Simulation summary

Formula	Symmetry	Theory	Result
AgS2	C2/m	r2SCAN+rVV10	Vzz(Ag) 13.3 ×10²¹ V/m²; EFG asymmetry parameter η at the Ag site 0.01
NaSrCd2F8	Pmmm	r2SCAN	Vzz(Na) -0.45 ×10²¹ V/m²; EFG asymmetry parameter η at the Na site 0.28; unsigned quadrupole coupling constant (QCC) of Na 1.13 MHz; highest Na NQR frequency 0.572 MHz; Vzz(Sr) -3.72 ×10²¹ V/m²; EFG asymmetry parameter η at the Sr site 0.28
FeNiGaAl	Pmmm	r2SCAN	Vzz(Fe) 1.50 ×10²¹ V/m²; EFG asymmetry parameter η at the Fe site 0.82; Vzz(Ni) 1.70 ×10²¹ V/m²; EFG asymmetry parameter η at the Ni site 0.00; unsigned quadrupole coupling constant (QCC) of Ni 6.67 MHz; highest Ni NQR frequency 3.33 MHz
La3NiZn2	Pnma	r2SCAN	Vzz(Ni) 5.23 ×10²¹ V/m²; EFG asymmetry parameter η at the Ni site 0.98; unsigned quadrupole coupling constant (QCC) of Ni 20.5 MHz; highest Ni NQR frequency 11.8 MHz
Zr2AsN	P63/mmc	r2SCAN	Vzz(Zr) -0.29 ×10²¹ V/m²; EFG asymmetry parameter η at the Zr site 0.00; unsigned quadrupole coupling constant (QCC) of Zr 1.25 MHz; highest Zr NQR frequency 0.374 MHz; Vzz(As) -1.53 ×10²¹ V/m²; EFG asymmetry parameter η at the As site 0.00
BiSn3Se6	P21/m	r2SCAN+rVV10	Vzz(Bi) 10.0 ×10²¹ V/m²; EFG asymmetry parameter η at the Bi site 0.16; unsigned quadrupole coupling constant (QCC) of Bi 102 MHz; highest Bi NQR frequency 17.0 MHz
K2GeSi3O9	P63/m	r2SCAN	Vzz(K) 3.30 ×10²¹ V/m²; EFG asymmetry parameter η at the K site 0.00; unsigned quadrupole coupling constant (QCC) of K 4.81 MHz; highest K NQR frequency 2.40 MHz; Vzz(Ge) -1.29 ×10²¹ V/m²; EFG asymmetry parameter η at the Ge site 0.00
Y2Ru3Si5	Ibam	r2SCAN	Vzz(Y) 3.90 ×10²¹ V/m²; EFG asymmetry parameter η at the Y site 0.05
La2Co3Sn5	Ibam	r2SCAN	Vzz(La) 2.24 ×10²¹ V/m²; EFG asymmetry parameter η at the La site 0.13; unsigned quadrupole coupling constant (QCC) of La 11.2 MHz; highest La NQR frequency 2.39 MHz
Sr3In3Al	C2/m	r2SCAN	Vzz(Al) 0.78 ×10²¹ V/m²; EFG asymmetry parameter η at the Al site 0.09; unsigned quadrupole coupling constant (QCC) of Al 2.77 MHz; highest Al NQR frequency 0.829 MHz
Ca3MgO4	Pmmm	r2SCAN	Vzz(Mg) 0.97 ×10²¹ V/m²; EFG asymmetry parameter η at the Mg site 0.63; unsigned quadrupole coupling constant (QCC) of Mg 4.68 MHz; highest Mg NQR frequency 1.32 MHz
C24H38Si2	P-1	r2SCAN+rVV10	Vzz(Si) 2.72 ×10²¹ V/m²; EFG asymmetry parameter η at the Si site 0.39
AgIn3As2S2	P-4m2	r2SCAN+rVV10	Vzz(S) 7.99 ×10²¹ V/m²; EFG asymmetry parameter η at the S site 0.77; unsigned quadrupole coupling constant (QCC) of S 13.4 MHz; highest S NQR frequency 7.34 MHz
BaCoSbO5	C2/c	r2SCAN+U	Vzz(Ba) 19.6 ×10²¹ V/m²; EFG asymmetry parameter η at the Ba site 0.03; unsigned quadrupole coupling constant (QCC) of Ba 112 MHz; highest Ba NQR frequency 55.8 MHz; Vzz(Co) -15.0 ×10²¹ V/m²; EFG asymmetry parameter η at the Co site 0.59
Hg3VSe2F6	C2/m	r2SCAN+U+rVV10	Vzz(V) 10.6 ×10²¹ V/m²; EFG asymmetry parameter η at the V site 0.13; unsigned quadrupole coupling constant (QCC) of V 13.3 MHz; highest V NQR frequency 2.85 MHz; Vzz(Se) -3.45 ×10²¹ V/m²; EFG asymmetry parameter η at the Se site 0.15
Ta3VMn2	P4/mmm	r2SCAN	Vzz(V) 1.94 ×10²¹ V/m²; EFG asymmetry parameter η at the V site 0.00; unsigned quadrupole coupling constant (QCC) of V 2.44 MHz; highest V NQR frequency 0.523 MHz; Vzz(Mn) -1.09 ×10²¹ V/m²; EFG asymmetry parameter η at the Mn site 0.00
Ag8Zn2Ga	C2/m	r2SCAN	Vzz(Zn) -1.02 ×10²¹ V/m²; EFG asymmetry parameter η at the Zn site 0.53; unsigned quadrupole coupling constant (QCC) of Zn 3.00 MHz; highest Zn NQR frequency 0.857 MHz; Vzz(Ga) -1.59 ×10²¹ V/m²; EFG asymmetry parameter η at the Ga site 0.27
PuMn2Si2	I4/mmm	r2SCAN	Vzz(Mn) -1.62 ×10²¹ V/m²; EFG asymmetry parameter η at the Mn site 0.27; unsigned quadrupole coupling constant (QCC) of Mn 12.9 MHz; highest Mn NQR frequency 3.81 MHz; Vzz(Si) 1.43 ×10²¹ V/m²; EFG asymmetry parameter η at the Si site 0.03
KMgInBr6	P-31c	r2SCAN+rVV10	Vzz(K) -0.68 ×10²¹ V/m²; EFG asymmetry parameter η at the K site 0.00; unsigned quadrupole coupling constant (QCC) of K 0.992 MHz; highest K NQR frequency 0.496 MHz; Vzz(Mg) 0.00 ×10²¹ V/m²; Vzz(In) -0.13 ×10²¹ V/m²
YNiSiN	P4/nmm	r2SCAN	Vzz(Y) -5.49 ×10²¹ V/m²; EFG asymmetry parameter η at the Y site 0.00; Vzz(Ni) -2.57 ×10²¹ V/m²; EFG asymmetry parameter η at the Ni site 0.00; unsigned quadrupole coupling constant (QCC) of Ni 10.0 MHz; highest Ni NQR frequency 5.02 MHz
Ca3Rh2H	C2/c	r2SCAN	Vzz(Rh) -13.2 ×10²¹ V/m²; EFG asymmetry parameter η at the Rh site 0.30; Vzz(H) 1.01 ×10²¹ V/m²; EFG asymmetry parameter η at the H site 0.19; unsigned quadrupole coupling constant (QCC) of H 0.070 MHz; highest H NQR frequency 0.055 MHz
Mg2RhIn	I-4m2	r2SCAN	Vzz(Rh) -2.35 ×10²¹ V/m²; EFG asymmetry parameter η at the Rh site 0.00; Vzz(In) -6.19 ×10²¹ V/m²; EFG asymmetry parameter η at the In site 0.00; unsigned quadrupole coupling constant (QCC) of In 116 MHz; highest In NQR frequency 19.3 MHz
Mg2Rh9Zn	P4/mmm	r2SCAN	Vzz(Mg) 0.00 ×10²¹ V/m²; Vzz(Zn) -0.18 ×10²¹ V/m²; EFG asymmetry parameter η at the Zn site 0.00; unsigned quadrupole coupling constant (QCC) of Zn 0.524 MHz; highest Zn NQR frequency 0.157 MHz
CuAgAl2	Cmcm	r2SCAN	Vzz(Cu) -0.51 ×10²¹ V/m²; EFG asymmetry parameter η at the Cu site 0.31; unsigned quadrupole coupling constant (QCC) of Cu 2.69 MHz; highest Cu NQR frequency 1.37 MHz; Vzz(Ag) -2.93 ×10²¹ V/m²; EFG asymmetry parameter η at the Ag site 0.96